With DFT-r2SCAN, we obtain for intermetallic LaAgSn2 (P4/nmm) a calculated band gap with SOC of 0.00 eV.

Calculations on the rubidium sodium uranium chloride Rb2NaUCl6 (P21/c) with r2SCAN+U yield a μ_0M_s of 0.11 T.